| formula | symmetry | system | method | surface formation energy [J m-2] |
|---|---|---|---|---|
| tetragonal ordered Ta$_{2}$W$_{2.5}$Mo$_{0.5}$ | P4/mmm | (110) surface plane, film 4.5 angstroms in thickness | PET-MAD-S 1.6 (machine-learned potential) | 3.1 |